Calculated properties

## TiNbO4 in C2/m
LDA results
remark: doubtful: the average over energy may be far from the value at the Fermi level itself, and can even change the other way
density of states within about 0.4 eV of the Fermi energy: 0.520 states/eV per atom

## NaAgV2O4F4 in P2/c
r2SCAN shifted to the HSE06 gap results
optical absorption edge at 1 μm⁻¹ (direct transitions only): 3.15 eV
theoretical onset energy in excess of the band gap E_g: 0.04 eV
optical absorption edge at 10 μm⁻¹ (direct transitions only): 3.17 eV
optical absorption coefficient for vertical transitions at a wavelength of 589 nm: 0.00 per μm
ideal solar cell efficiency for a 0.5 μm thick absorber with direct absorption only: 3.1 %